Simulation summary

Hf$_4$Sb$_3$AsBi$_4$ [I4mm, no. 107]
functional: PET-OMat-S (machine-learned potential)
conventional cell volume: 621.2 Å³
number of formula units Z: 2

CuNi$_2$Ca$_2$ [Immm, no. 71]
functional: r²SCAN
unit cell volume (Z = 2): 181.5 Å³